crystal; experiment; theory; direction-averaged linear expansion coefficient αL(300 K) computed with the r2SCAN functional [10⁻⁶/K]; mean αL (r²SCAN, 300–1000 K) [10⁻⁶/K]; Grüneisen γ (300 K, r²SCAN); r2SCAN thermal pressure coefficient at 300 K [MPa/K]
B1 TaC; linear thermal expansion coefficient = 6.46 10⁻⁶/K; r2SCAN, quasi-harmonic to first order; 6.0; 7.1; 2.14; 5.99